Task: estimate the G0W0@r2SCAN result for orthorhombic LaFeO3 in Pnma (start: r²SCAN).
Answer: band gap by G0W0 from r2SCAN 2.84 eV, least direct gap within one spin by G0W0 from r2SCAN 2.86 eV, splitting of the conduction edge between the spins by G0W0 from r2SCAN 0.00 eV and splitting of the valence edge between the spins by G0W0 from r2SCAN 0.00 eV

Task: estimate the G0W0@r2SCAN result for AlNi₃LiO₅ in #12 (start: r²SCAN).
Answer: band gap by G0W0 from r2SCAN 4.12 eV, least direct gap within one spin by G0W0 from r2SCAN 4.29 eV, splitting of the conduction edge between the spins by G0W0 from r2SCAN 0.00 eV and splitting of the valence edge between the spins by G0W0 from r2SCAN 0.00 eV